First-principles data

GaScZnSeS₂Te (P1) by r²SCAN => mean bond length at the S site for 3-fold coordination 2.371 Å